C$_{5}$H$_{5}$Cl$_{3}$Ti [P2$_{1}$/m], at a pressure of 0.5 GPa by r²SCAN+D3(BJ) → longest distance from Ti to its first shell of neighbours 2.346 Å, change in volume -4.067 %